Simulation summary

Within PBEsol, NbTaMo₂ [Cmmm, #65] is found to have an atomic volume of 16.3 Å3/atom.